HISS predicts that tetragonal NaSmO2 (I41/amd) (remark: other calculations of this phase find no net moment) has a magnetic moment per formula unit of 5.0 μB. r2SCAN gives cubic MnNbO3 (Im-3) a magnetic moment per formula unit of 4.02 μB. PBEsol+SOC predicts that CaFeAgSi2 (I-4m2) (remark: not the ground state) has a magnetic moment per formula unit of 1.95 μB. PBEsol gives Heusler Ni2VGa a magnetic moment per formula unit of 0.00 μB. r2SCAN predicts that tetragonal Sc27(CN)N26 (I4mm) has a magnetic moment per formula unit of 0.00 μB. r2SCAN gives orthorhombic KSc2F7 (Cmmm) a magnetic moment per formula unit of 0.00 μB. r2SCAN gives cubic SrCa2 (Fd-3m) a magnetic moment per formula unit of 0.00 μB. PBE+D3(BJ) gives tetragonal chromium(II) bromide (P42/mnm) a magnetic moment per formula unit of 4.00 μB. LDA (VWN) predicts that rutile vanadium dioxide (P42/mnm) has a magnetic moment per formula unit of 0.92 μB. v2-sregTM gives C15 HfFe2 a magnetic moment per formula unit of 3.39 μB. r2SCAN+rVV10 gives PdSnIrSbS2 (Pca21) a magnetic moment per formula unit of 0.00 μB. r2SCAN+U gives monoclinic barium cuprate (C2) a magnetic moment per formula unit of 0.00 μB.